Computed values

Formula, Space group, System, Functional, Surface ionization energy [eV]
cupric tungstate(110) surface, P-1, "O termination above WO, from the bulk band edges", hybrid DFT (HSE06), 8.89
VRuAs(110) surface, F-43m, "VRuAs termination above VRuAs, from the bulk band edges", hybrid DFT (HSE06), 4.53
vanadyl arsenate(001) surface, Pnma, "2 O (out of VO2) termination above V (out of VO2), O, As, 4 O, As, O, VO2 and VO2, from the bulk band edges", hybrid DFT (HSE06), 8.84
lithium hexafluoroplumbate(IV), P-31m, "(11-20)-oriented surface, 10.1 Å thick layer", DFT-PBEsol, 7.80
distrontium diphosphate(110) surface, C2/m, 17.0 Å thick layer, r2SCAN+D3(BJ)-ATM, 5.68
CaSbO2Cl(100) surface, P21/m, -, r2SCAN+rVV10, 6.73
In3PAs2(100) surface, Imm2, 6.4 Å thick layer, DFT-PBEsol, 5.01
Rb2MnCl4, I4/mmm, "(001) surface, ending in Cl over Rb, from the bulk band edges", hybrid DFT (HSE06), 6.15
ilmenite-type magnesium metastannate(01-12) surface, -, "2 O termination above MgSn, from the bulk band edges", DFT (r2SCAN), 6.95
AlMoO4(010) surface, Cmmm, "O termination above AlMoO2, from the bulk band edges", r2SCAN+U, 6.82
Gd(NO3)(OH)2(10-1) surface, P21, "half a layer of O termination above N (out of NO), O (out of GdO), O, Gd (out of GdO), O (out of NO), H, H, half a layer of O and 2 O, from the bulk band edges", hybrid DFT (HSE06), 9.43
MgZnTe2(102) surface, I-42d, "Te termination above Mg2Zn2Te2, from the bulk band edges", hybrid DFT (HSE06), 5.99
Bi6MgNb3O18(001) surface, P1, "2 O termination above 2 Bi, from the bulk band edges", hybrid DFT (HSE06), 5.70
Sr3In2P4(001) surface, Pnnm, 6.4 Å thick layer, DFT (r2SCAN), 3.95
Sb2TeS2(100) surface, C2/m, -, r2SCAN+rVV10, 5.39
LaSc(PO4)2(01-12) surface, P-3m1, "2 O termination above O, from the bulk band edges", hybrid DFT (HSE06), 8.88